Sr2In7Ge in P-4m2, #115 by DFT-r2SCAN → Im ε_inter at ħω = 3 eV 16, Im ε_inter at ħω = 5 eV 3.6
TiNbFe2 in P4/mmm, #123 by DFT-r2SCAN → CIE 1976 lightness 77, a* 0.00, CIELAB b* 0.00, chroma (C*_ab) 0.00
C10H7F3N2O2S in P-1, #2 by r2SCAN+rVV10 → hull distance 361 meV/atom, cohesive energy of the solid 4.94 eV atom⁻¹, crystallographic density D_x 1.81 g/cm^3
Pd2Te3 in Cmcm, #63 by r2SCAN+rVV10 shifted to the HSE06 gap → computed E_onset − E_g 0.58 eV, threshold energy for direct absorption of 10 per micrometer 1.30 eV, direct contribution to the absorption coefficient at 589 nm 35 per μm, ideal PCE at 0.5 μm absorber thickness (direct transitions only) 9.9 %
PdCuZn2 in Pmmn, #59 by optB86b-vdW → computed band gap 0.00 eV
pyrite iridium oxide, -1.5% equibiaxial strain in (001) by mBEEF → D(E) averaged from about 0.4 eV below to about 0.4 eV above E_F 0.618 states/eV per atom
Cs4In4As3P in P1 by DFT-HSE06 → crystallographic density D_x 4.876 g/cm^3, average nearest-neighbor distance ⟨d_NN⟩ 2.962 Å, a-axis lattice constant 6.165 Å, cell length b 8.768 Å, c 9.540 Å, average nearest-neighbor distance at the 4-coordinate Cs site 3.590 Å
C8H8O4W in Aea2 by r2SCAN+rVV10 → bulk modulus K 10 GPa